1. CuH8C10O4F6 (P-1, No. 2): r²SCAN+rVV10 magnetic moment 1.00 μB per formula unit
2. LiCa2F5 (C2/c): PBE magnetic moment 0.00 μB per formula unit
3. Mn2TmGe2 (I4/mmm, No. 139): LDA (VWN) (remark: other calculations of this phase find no net moment) magnetic moment 3.76 μB per formula unit
4. IrFe (Pm-3m, No. 221): PBE magnetic moment 0.00 μB per formula unit
5. Lu2Te3 (Fddd, No. 70): r2SCAN magnetic moment 0.00 μB per formula unit
6. Sn3Pb4Ce3 (Cmmm, No. 65): r2SCAN magnetic moment 1.2 μB per formula unit
7. SnAl2Ti5 (Fmmm, No. 69): r2SCAN (remark: the magnetic order is undecided) magnetic moment 0.00 μB per formula unit
8. HfNi2O4 (P2_1/c, No. 14): r²SCAN+U magnetic moment 0.00 μB per formula unit
9. AlSbO3S (R-3, No. 148): r²SCAN+rVV10 magnetic moment 0.00 μB per formula unit
10. SnGa2Mn2 (P-3m1, No. 164): LDA (remark: another spin order may be lower) magnetic moment 4.96 μB per formula unit
11. HgMnMg2Te4 (P3m1, No. 156): WC (remark: not the ground state) magnetic moment 5.00 μB per formula unit
12. Sr2LiSiO4F (P2_1/m, No. 11): r2SCAN magnetic moment 0.00 μB per formula unit
13. Bi8Ni3Gd4 (P-42m, No. 111): r2SCAN magnetic moment 0.00 μB per formula unit
14. CoFe2Lu (R-3m, No. 166): r2SCAN magnetic moment 6.0 μB per formula unit
15. AlPd6Nb (P4/mmm, No. 123): r2SCAN magnetic moment 0.00 μB per formula unit
16. ZnNa2SiTe4 (I-42m, No. 121): HSEsol magnetic moment 0.00 μB per formula unit